Computed values

## InTe [R-3m, No. 166]
r2SCAN with spin–orbit coupling results
remark: The undoped crystal's own electrons and holes change the coefficient by 10 μV/K or more up to 10¹⁸ per cm³ at 600 K and up to 10¹⁹ at 900 K, and the second set's often at heavier doping and lower temperature too. Those values hang on the gap, and on giving electrons and holes the same relaxation time. r2SCAN usually makes a gap too narrow. HSE06 gives these bands a gap of 0.84 eV
undoped conductivity over relaxation time (a, 300 K): 2.7e-05 ×10¹⁸ per Ω m s
undoped conductivity over relaxation time (a, 600 K): 0.016 ×10¹⁸ per Ω m s
undoped conductivity over relaxation time (a, 900 K): 0.17 ×10¹⁸ per Ω m s
undoped conductivity over relaxation time (c, 300 K): 8.8e-05 ×10¹⁸ per Ω m s
undoped conductivity over relaxation time (c, 600 K): 0.044 ×10¹⁸ per Ω m s
undoped conductivity over relaxation time (c, 900 K): 0.44 ×10¹⁸ per Ω m s

## Ag2HgGeTe2Se2 [C2]
r2SCAN with spin–orbit coupling results
remark: The undoped crystal's own electrons and holes change the coefficient by 10 μV/K or more up to 10¹⁸ per cm³ at 300 K, up to 10¹⁹ at 600 K and up to 10²⁰ at 900 K, and the second set's often at heavier doping and lower temperature too. Those values, of which some even have their sign reversed, hang on the gap, and on giving electrons and holes the same relaxation time. r2SCAN usually makes a gap too narrow. HSE06 gives these bands a gap of 0.46 eV
undoped conductivity over relaxation time (best conducting, 300 K): 0.070 ×10¹⁸ per Ω m s
undoped conductivity over relaxation time (best conducting, 600 K): 0.63 ×10¹⁸ per Ω m s
undoped conductivity over relaxation time (best conducting, 900 K): 1.8 ×10¹⁸ per Ω m s
undoped conductivity over relaxation time (second, 300 K): 0.046 ×10¹⁸ per Ω m s
undoped conductivity over relaxation time (second, 600 K): 0.53 ×10¹⁸ per Ω m s
undoped conductivity over relaxation time (second, 900 K): 1.8 ×10¹⁸ per Ω m s

## Cu2ZrS3 [C2/m, No. 12]
r2SCAN with spin–orbit coupling results
remark: The undoped crystal's own electrons and holes change the coefficient by 10 μV/K or more up to 10¹⁸ per cm³ at 600 K and up to 10¹⁹ at 900 K, and the second set's often at heavier doping and lower temperature too. Those values, of which some even have their sign reversed, hang on the gap, and on giving electrons and holes the same relaxation time. r2SCAN usually makes a gap too narrow
undoped conductivity over relaxation time (best conducting, 600 K): 0.022 ×10¹⁸ per Ω m s
undoped conductivity over relaxation time (best conducting, 900 K): 0.38 ×10¹⁸ per Ω m s
undoped conductivity over relaxation time (second, 600 K): 0.0083 ×10¹⁸ per Ω m s
undoped conductivity over relaxation time (second, 900 K): 0.13 ×10¹⁸ per Ω m s
undoped conductivity over relaxation time (third, 600 K): 0.0028 ×10¹⁸ per Ω m s
undoped conductivity over relaxation time (third, 900 K): 0.045 ×10¹⁸ per Ω m s

## Be2Si2AsP3 [C2]
HSE06 with spin–orbit coupling results
undoped conductivity over relaxation time (900 K): 0.00028 ×10¹⁸ per Ω m s

## SbSiSe3 [R-3, No. 148]
r2SCAN with spin–orbit coupling results
remark: The undoped crystal's own electrons and holes change the coefficient by 10 μV/K or more up to 10¹⁹ per cm³ at 900 K, and the second set's often at heavier doping and lower temperature too. Those values hang on the gap, and on giving electrons and holes the same relaxation time. r2SCAN usually makes a gap too narrow. HSE06 gives these bands a gap of 0.89 eV
undoped conductivity over relaxation time (600 K): 0.0052 ×10¹⁸ per Ω m s
undoped conductivity over relaxation time (900 K): 0.085 ×10¹⁸ per Ω m s

## AgHgSbSe2 [P21/m]
HSE06 with spin–orbit coupling results
undoped conductivity over relaxation time (third, 300 K): 0.0011 ×10¹⁸ per Ω m s
undoped conductivity over relaxation time (third, 600 K): 0.094 ×10¹⁸ per Ω m s
undoped conductivity over relaxation time (third, 900 K): 0.52 ×10¹⁸ per Ω m s

## Sb2Se3 [Fdd2, No. 43]
HSE06 with spin–orbit coupling results
undoped conductivity over relaxation time (c, 300 K): 0.00016 ×10¹⁸ per Ω m s
undoped conductivity over relaxation time (c, 600 K): 0.022 ×10¹⁸ per Ω m s
undoped conductivity over relaxation time (c, 900 K): 0.16 ×10¹⁸ per Ω m s

## Sr2Cu2O5 [Pbam, No. 55]
r2SCAN with spin–orbit coupling results
remark: The undoped crystal's own electrons and holes change the coefficient by 10 μV/K or more up to 10²¹ per cm³ at 300 K, up to 10²¹ at 600 K and up to 10²¹ at 900 K, and the second set's often at heavier doping and lower temperature too. Those values, of which some even have their sign reversed, hang on the overlap, and on giving electrons and holes the same relaxation time. r2SCAN can close a real gap
undoped conductivity over relaxation time (c, 300 K): 93 ×10¹⁸ per Ω m s
undoped conductivity over relaxation time (c, 600 K): 120 ×10¹⁸ per Ω m s
undoped conductivity over relaxation time (c, 900 K): 140 ×10¹⁸ per Ω m s